Formula	Symmetry	Functional	Result	experiment
C$_5$H$_5$NIBr	P$\bar{1}$	r²SCAN+rVV10	E$_{hull}$ 246 meV per atom; E$_{coh}$ per atom 4.51 eV per atom; ρ$_{calc}$ 2.59 g/cm³; formation energy E$_f$ calculated with spin–orbit coupling (SOC) -0.053 eV per atom	-
Ag2HgSiSe2S2	Fmm2	r2SCAN meta-GGA	E$_{hull}$ 41 meV per atom; E$_{coh}$ per atom 3.09 eV per atom; ρ$_{calc}$ 5.73 g/cm³; formation energy E$_f$ calculated with spin–orbit coupling (SOC) -0.362 eV per atom	-
Te	R$\bar{3}$m	r²SCAN+rVV10	E$_{hull}$ 88 meV per atom; E$_{coh}$ per atom 2.42 eV per atom; ρ$_{calc}$ 6.20 g/cm³; formation energy E$_f$ calculated with spin–orbit coupling (SOC) 0.092 eV per atom	Te (P3121): cohesive energy 197 kJ/mol (atomisation energy); Te (amorphous): formation enthalpy 2.7 kcal/mol (298 K, amorphous precipitate); Te (hexagonal chains, P3121): density 6.25 g/cm³ (298 K)
Ag$_2$SnTe$_2$S	Cmc2$_1$	r²SCAN+rVV10	E$_{hull}$ 72 meV per atom; E$_{coh}$ per atom 3.14 eV per atom; ρ$_{calc}$ 5.82 g/cm³; formation energy E$_f$ calculated with spin–orbit coupling (SOC) -0.154 eV per atom	-
Ca$_3$GeN$_3$	R$\bar{3}$	r2SCAN meta-GGA	E$_{hull}$ 0.0 meV per atom; E$_{coh}$ per atom 4.49 eV per atom; ρ$_{calc}$ 3.45 g/cm³	-
Cs$_4$SrCd$_3$F$_{12}$	Im$\bar{3}$m	r2SCAN meta-GGA	E$_{hull}$ 11 meV per atom; E$_{coh}$ per atom 3.88 eV per atom; ρ$_{calc}$ 5.23 g/cm³	-
Ba$_3$SrBi$_2$S	Immm	r²SCAN+rVV10	E$_{hull}$ 79 meV per atom; E$_{coh}$ per atom 3.87 eV per atom; ρ$_{calc}$ 5.36 g/cm³; formation energy E$_f$ calculated with spin–orbit coupling (SOC) -1.458 eV per atom	-
ordered Na$_2$Se$_{0.8}$S$_{0.2}$	I4/m	r²SCAN+rVV10	E$_{hull}$ 2 meV per atom; E$_{coh}$ per atom 2.94 eV per atom; ρ$_{calc}$ 2.56 g/cm³	-
RbPH	P1	r²SCAN+rVV10	E$_{hull}$ 23 meV per atom; E$_{coh}$ per atom 2.64 eV per atom; ρ$_{calc}$ 2.34 g/cm³	-
La$_3$UO$_7$	Cmcm	r²SCAN+U	E$_{hull}$ 0.0 meV per atom; ρ$_{calc}$ 7.12 g/cm³	-
K$_2$CaNpF$_8$	I$\bar{4}$m2	r²SCAN+U	E$_{hull}$ 28 meV per atom; ρ$_{calc}$ 4.51 g/cm³	-
MnCrF$_5$	C2/c	r²SCAN+U	E$_{hull}$ 15 meV per atom; ρ$_{calc}$ 3.71 g/cm³	MnCrF5 (orthorhombic): density 3.72 g/cm³
Sr$_4$CoTiO$_8$	Cmmm	r²SCAN+U	E$_{hull}$ 0.0 meV per atom; ρ$_{calc}$ 5.33 g/cm³	-
SrCo3(P2O7)2	P21/c	r²SCAN+U	E$_{hull}$ 0.0 meV per atom; ρ$_{calc}$ 3.97 g/cm³	-
Mg$_2$NCl	R$\bar{3}$m	r2SCAN meta-GGA	E$_{hull}$ 5 meV per atom; E$_{coh}$ per atom 3.76 eV per atom; ρ$_{calc}$ 2.92 g/cm³	-
Pb$_2$VCl$_6$	R$\bar{3}$	r²SCAN+U+rVV10	E$_{hull}$ 57 meV per atom; ρ$_{calc}$ 4.75 g/cm³; formation energy E$_f$ calculated with spin–orbit coupling (SOC) -1.341 eV per atom	-
defect chalcopyrite HgGa2Te4	I-4	r²SCAN+rVV10	E$_{hull}$ 0.0 meV per atom; E$_{coh}$ per atom 2.75 eV per atom; ρ$_{calc}$ 6.34 g/cm³; formation energy E$_f$ calculated with spin–orbit coupling (SOC) -0.349 eV per atom	density 6.42 g/cm³ (direct experimental density, not x-ray)
LiCd2InS4	I-42m	r2SCAN meta-GGA	E$_{hull}$ 2 meV per atom; E$_{coh}$ per atom 3.21 eV per atom; ρ$_{calc}$ 4.09 g/cm³	-
Fr$_2$Pa$_2$S$_5$	Cmce	r²SCAN+rVV10	E$_{hull}$ 0.0 meV per atom; ρ$_{calc}$ 7.03 g/cm³; formation energy E$_f$ calculated with spin–orbit coupling (SOC) -1.822 eV per atom	-
Cs$_2$Na$_3$TlO$_4$	P2$_1$/c	r2SCAN meta-GGA	E$_{hull}$ 0.0 meV per atom; E$_{coh}$ per atom 3.11 eV per atom; ρ$_{calc}$ 5.23 g/cm³; formation energy E$_f$ calculated with spin–orbit coupling (SOC) -1.303 eV per atom	-
TlBiSeS	R3m	r²SCAN+rVV10	E$_{hull}$ 3 meV per atom; E$_{coh}$ per atom 3.17 eV per atom; ρ$_{calc}$ 7.75 g/cm³; formation energy E$_f$ calculated with spin–orbit coupling (SOC) -0.391 eV per atom	-
BaTi$_2$O$_5$	C2	r2SCAN meta-GGA	E$_{hull}$ 5 meV per atom; E$_{coh}$ per atom 6.59 eV per atom; ρ$_{calc}$ 5.09 g/cm³	density 5.2 g/cm³ (monoclinic, single crystal)
RbZnO	Immm	r²SCAN+rVV10	E$_{hull}$ 53 meV per atom; E$_{coh}$ per atom 2.98 eV per atom; ρ$_{calc}$ 3.79 g/cm³	-
Ba$_2$Ca$_2$Sb$_2$Se	I4/mmm	r²SCAN+rVV10	E$_{hull}$ 75 meV per atom; E$_{coh}$ per atom 3.98 eV per atom; ρ$_{calc}$ 4.38 g/cm³; formation energy E$_f$ calculated with spin–orbit coupling (SOC) -1.524 eV per atom	-